compound	space group	method	remark	result
BaAu2SiSe4	I222	DFT (r2SCAN)	-	cell volume V (Z = 2) 445.5 Å³
TaPt	P4/mmm	EAM (force field)	doubtful: it relaxed to a cell whose proportions differ from the given one's by over 8%	unit cell volume (2 atoms) 33.16 Å³